Simulation summary

Compound & Symmetry & Case & Functional & Remark & Result & lab value \\
\hline
Ca5AuSn4 & P4/mmm & - & r²SCAN & - & volume-specific absorption cross-section σ$_{abs}$/V of a small sphere in H₂O (400–700 nm) 29 μm²/μm³; volume-specific absorption cross-section σ$_{abs}$/V of a small sphere in H₂O (700–1350 nm) 3.6 μm²/μm³ & - \\
MgCd4Se5 & R3m & - & B3LYP+SOC & - & V/N 29.6 Å³ per atom & - \\
YTiF$_7$ & P2$_1$/c & - & r²SCAN & - & band gap pressure coefficient 47.7 meV/GPa; theoretical band-gap deformation potential dE_g/d ln V -2.64 eV; theoretical slope of the minimum direct gap vs. ln(V/V$_0$) -2.80 eV; K 55.4 GPa & - \\
LiSi$_6$N$_4$ & Cc & - & r²SCANh & - & heat of formation -0.88 eV atom⁻¹ & - \\
PtSO$_4$ & P4$_2$/m & - & r²SCAN & - & ab-plane effective electron mass 8.6 m0; electron mass parallel to the c-axis 4.9 m0 & - \\
Si7C & P-43m & (110) surface, ending in Si over 2 Si & r²SCAN & - & electron work function 4.90 eV & - \\
CsBaUSe$_4$ & Cmcm & - & r²SCAN+rVV10 & - & normalized first moment of the occupied U 5f projected density of states about the VBM -0.92 eV; n(Se 4p) per atom summed over filled states 4.7; normalized first moment of the occupied Se 4p projected density of states about the VBM -1.77 eV & - \\
ZnSn$_2$O$_2$(PO$_4$)$_2$ & Fdd2 & - & r²SCAN & - & electron effective mass m* 0.43 m0 & - \\
Pd$_6$Ag$_5$Ga & Immm & - & r²SCAN & - & theoretical density 10.92 g cm⁻³; energy relative to competing phases 6 meV atom⁻¹; cohesive energy E$_c$ 3.70 eV atom⁻¹; D(E$_F$) 0.24 per eV per atom & - \\
Y$_3$RuIn$_5$ & P-62m & - & r²SCAN & - & real part of the dielectric function at 633 nm 6.8; imaginary part of the relative permittivity at 633 nm 19 & - \\
ErCoGa & Pnma & - & r²SCAN & - & bulk modulus B$_0$ 85 GPa & - \\
Au2Cu2SnSb & R3m & - & PET-OMAD-S (machine-learned potential) & - & lowest zone-center optical phonon frequency (negative if imaginary) 42.47 cm^-1 & - \\
Sr3CaGe2 & Ibam & - & r²SCAN & - & unsigned quadrupole coupling constant (QCC) of Ge 6.93 MHz; maximum germanium nuclear quadrupole resonance (NQR) frequency 1.15 MHz & - \\
ordered Hf$_{0.5}$Zr$_{0.5}$Ni$_3$ & P6$_3$/mmc & - & r²SCAN & - & average Bader charge of Hf 1.64 e; average Bader charge of Zr 1.59 e; average Bader charge of Ni -0.54 e & - \\
Dy(H$_2$PO$_2$)$_3$ & C2/m & - & r²SCAN+rVV10 & - & heat of formation -1.61 eV atom⁻¹ & - \\
Fm-3m Ag(100) on P63mc MoN(10-10) & - & - & r²SCAN+rVV10 & - & work of separation per unit area 2.05 J m-2; shortest nearest-neighbour distance across the interface 2.16 angstrom; contact potential difference Φ(film) − Φ(substrate) -0.11 eV & - \\
Zn$_2$SiO$_5$ & Imm2 & - & r²SCAN & - & m*$_{DOS}$ (electrons) 0.53 m0; CB effective density of states at 300 K 9.6e+18 cm^-3; gap to the next-higher conduction band 1.43 eV; hole effective mass 9.1 m0; valence band DOS mass 13 m0; N$_v$ at 300 K 1.2e+21 cm^-3 & - \\
CeCuGe & P63/mmc & - & r²SCAN & - & heat of formation -0.70 eV atom⁻¹ & - \\
Cs$_3$(BH$_4$)(B$_{12}$H$_{12}$) & P23 & - & r²SCAN & has imaginary modes; without LO-TO splitting & top zone-centre optical mode 2646 cm^-1 & - \\
Sc$_2$Pt$_2$Zn & P4/mbm & - & r²SCAN & - & density of states at the Fermi level 0.69 per eV per atom & - \\
C$_3$H$_5$N$_4$NaO$_6$ & P2$_1$/c & - & r²SCAN+rVV10 & - & C$_{44}$ 16.3 GPa; C$_{55}$ 7.2 GPa; C$_{66}$ 7.6 GPa; C$_{15}$ 0.8 GPa; C$_{25}$ 2.6 GPa; C$_{35}$ 2.8 GPa & - \\
Cs$_2$PbHgO$_4$ & C2 & - & r²SCAN & - & main component V$_{zz}$ of the EFG tensor at Pb -44.3 ×10²¹ V/m²; EFG asymmetry (Pb) 0.25 & - \\
Nb$_3$VTe$_8$ & P-6m2 & - & HSE06+D3(BJ) & - & V/N 24.2 Å³ per atom & - \\
beta-Ga$_2$O$_3$ & C2/m & - & HSE & - & theoretical lowest direct bandgap 4.198 eV & smallest direct gap = 4.9 eV (β, ARPES) \\